Computed values

HfEr2S5 (space group Pnma), aluminum-for-hafnium substitution (Al_Hf) / r²SCAN with HSE06 band edges (remark: further charges may be stable; 4f levels left out) / (+1/−1) charge transition level above the VBM: 0.79 eV / (+1/−1) charge transition level below the CBM: 1.28 eV
Zn3Ni2Ba (space group Cmcm) / DFT (r2SCAN) / absorption cross section per unit volume of a small sphere in water from 400 to 700 nm: 23 μm²/μm³ / absorption cross section per unit volume of a small sphere in water from 700 to 1350 nm: 5.1 μm²/μm³
HfCo2Si (space group Cmcm) / DFT (r2SCAN) / atomization energy per atom with SOC: 5.57 eV per atom
HgPuV2O8 (space group C2/m) / DFT (r2SCAN) / V–O nearest-neighbor distance: 1.68 Å / Hg–O nearest-neighbor distance: 2.01 Å / Pu–O nearest-neighbor distance: 2.22 Å
Ga4PdIrY2 (space group Amm2) / DFT (r2SCAN) / number of 4s electrons per gallium atom in filled states: 1.1 / occupied Ga 4s band center relative to the Fermi level: -6.74 eV / number of 4p electrons per gallium atom in filled states: 2.2 / occupied Ga 4p band center relative to the Fermi level: -2.97 eV
Mn6Sr5KO18 (space group P63/mcm), (10-10) face / DFT (r2SCAN) / surface energy γ: 0.94 J/m²
SnGaBa4 (space group P-1) / DFT (r2SCAN) / net spin moment μ_S from a spin-orbit calculation: 0.91 μB per formula unit
LiDyGe (space group P-62m) / DFT (r2SCAN) (remark: metallic, and in good metals electrons carry most of the heat) / Pugh's ductility index (B/G): 1.24 / v_l: 4.51 km/s / v_t: 2.81 km/s / mean sound speed: 3.09 km/s / θ_D: 338 K / minimum phonon thermal conductivity: 0.76 W/(m K)
Mg3SrBa2 (space group P4/mmm) / DFT (r2SCAN) / reflectivity at 450 nm: 55 % / reflectivity at 550 nm: 55 % / reflectivity at 633 nm: 51 % / reflectivity at 650 nm: 50 %
Pt3NiLa2Si4 (space group P-4m2) / DFT (r2SCAN) / Drude plasma energy ħΩ_p: 4.31 eV / √⟨v_F²⟩: 4.75 ×10⁵ m/s / interconnect figure of merit ρλ: 13.4 ×10⁻¹⁶ Ω m² / plasma frequency along the direction where it is lowest: 2.36 eV / maximum plasma frequency: 5.01 eV / ρ_0λ along the best axis: 10.0 ×10⁻¹⁶ Ω m²
Ni6AuZn2 (space group C2/m) / DFT (r2SCAN) / average volume per atom: 11.8 A^3/atom
Sn2Ni2Pr (space group I4/mmm) / DFT (r2SCAN) / interband part of Im ε(ω) at a photon energy of 0.5 eV: 42 / interband part of Im ε(ω) at a photon energy of 0.75 eV: 19 / interband part of Im ε(ω) at a photon energy of 1 eV: 13 / interband part of Im ε(ω) at a photon energy of 1.25 eV: 12 / interband part of Im ε(ω) at a photon energy of 1.5 eV: 9.4 / interband part of Im ε(ω) at a photon energy of 2 eV: 8.9